{"compound": "zinc selenite", "space_group": "P21/c, #14", "method": "HSE", "theoretical band gap Eg [eV]": 5.66}